First-principles data

- alpha-Eu2GeS4: r2SCAN meta-GGA (remark: the magnetic order is undecided) total magnetic moment per formula unit 14.0 μB
- tetragonal In2CrF4 in #139: r2SCAN meta-GGA total magnetic moment per formula unit 3.73 μB
- rhombohedral Ba2HfIrO6 in #166: r2SCAN meta-GGA total magnetic moment per formula unit 1.0 μB
- rhombohedral Hf2Co17 in #166: r2SCAN meta-GGA total magnetic moment per formula unit 27.60 μB
- orthorhombic CuCrO(AsO4) in #62: r2SCAN meta-GGA total magnetic moment per formula unit 2.0 μB
- tetragonal sodium cobalt oxide (NaCoO2) in #122: r2SCAN+U total magnetic moment per formula unit 0.00 μB
- tetragonal Sr2RuBiO6 in #123: GGA-PBEsol (remark: another spin order may be lower) total magnetic moment per formula unit 2.00 μB
- orthorhombic K3WAsSe3 in #62: r2SCAN meta-GGA total magnetic moment per formula unit 0.00 μB
- monoclinic MoTa3O8 in #8: r2SCAN meta-GGA (remark: another spin order may be lower) total magnetic moment per formula unit 2.15 μB
- KLu2AuO4 in P-3m1: r2SCAN+rVV10 total magnetic moment per formula unit 0.00 μB
- TlBaSnTaO6 in F-43m: HSE06 hybrid DFT total magnetic moment per formula unit 0.00 μB
- monoclinic Zr3Ir6Fe2Co in #12: GGA-PBEsol (remark: another spin order may be lower) total magnetic moment per formula unit 3.89 μB
- monoclinic Fe4NiIr2 in #15: r2SCAN meta-GGA total magnetic moment per formula unit 0.00 μB
- orthorhombic Fe5Ga in #65: r2SCAN meta-GGA total magnetic moment per formula unit 13.12 μB
- hexagonal iron(III) selenite (Fe2(SeO3)3) in #176: rev-vdW-DF2 (remark: in its own antiferromagnetic order) total magnetic moment per formula unit 0.00 μB
- tetragonal Ca2FeMo3O12 in #88: r2SCAN+U total magnetic moment per formula unit 0.00 μB
- tetragonal Sc2RhGa in #123: r2SCAN+rVV10 total magnetic moment per formula unit 0.00 μB
- rhombohedral Pa2NpO7 in #166: r2SCAN meta-GGA total magnetic moment per formula unit 3.0 μB
- NiAs-type TiSb in P63/mmc: r2SCAN meta-GGA total magnetic moment per formula unit 0.00 μB
- K2CuInCl6 in Fm-3m: r2SCAN+rVV10 total magnetic moment per formula unit 0.00 μB
- triclinic BaSrCoUO6 in #2: r2SCAN+U total magnetic moment per formula unit 0.00 μB
- Ba2OsN4 in P21/m: r2SCAN meta-GGA total magnetic moment per formula unit 0.00 μB
- orthorhombic SrPtS2 in #63: r2SCAN meta-GGA total magnetic moment per formula unit 0.00 μB
- Co4NiCu in P3m1: r2SCAN meta-GGA (remark: another spin order may be lower) total magnetic moment per formula unit 7.88 μB